First-principles data

1. KPb₂RbSb₂ [P3m1, No. 156]: r2SCAN+rVV10 electron effective mass 0.28 m_e
2. SrHoInBr6 [P-31c]: r2SCAN+rVV10 electron effective mass 1.20 m_e
3. C₁₄H₁₆N₂O₃ [P1̄, No. 2]: r2SCAN+rVV10 electron effective mass 6.70 m_e
4. MgPb₂Sn₂Te₅ [R3m, No. 160]: DFT-PBEsol (remark: doubtful: the gap is so narrow that the bands may be inverted) electron effective mass 0.14 m_e